3C-silicon carbide by non-SCC DFTB (tight binding) → volume of the conventional unit cell 84.27 Å³, number of formula units Z 4
VPd<sub>6</sub>Ga (P4/mmm, tetragonal) by r2SCAN meta-GGA → volume of the conventional unit cell 116.7 Å³, number of formula units Z 1, volume per atom 14.59 Å³
Tl3UBr6 (#14) by r²SCAN+U → volume of the conventional unit cell (Z = 2) 753.6 Å³
Hg<sub>2</sub>SeTe (P-4m2, tetragonal) by PET-OMat-S (machine-learned potential) → volume of the conventional unit cell (4 atoms) 135.4 Å³
Ni<sub>2</sub>FeSbO<sub>6</sub> (R3, rhombohedral) by r²SCAN+U → volume of the conventional unit cell (hexagonal axes, 30 atoms) 314.4 Å³
Rh<sub>6</sub>PdPt<sub>5</sub> (Immm, orthorhombic) by r2SCAN meta-GGA → volume of the conventional unit cell 347.3 Å³, number of atoms in the cell 24
Fe<sub>6</sub>Ga<sub>2</sub>C (P4/mmm, tetragonal) by r2SCAN meta-GGA → volume of the conventional unit cell (9 atoms) 103.8 Å³
Cs<sub>3</sub>PSeS<sub>2</sub> (Cc, monoclinic) by DFT (PBEsol) → volume of the conventional unit cell (28 atoms) 955.1 Å³